First-principles data

Calculations on monoclinic MgZnHg4Se6 [#8] with WC (remark: doubtful: it includes the strain energy of another functional's geometry) yield an energy of mixing ΔE_mix (reference states: MgHg2Se3 and ZnHg2Se3, both in space group Imm2) of 0.979 meV/atom.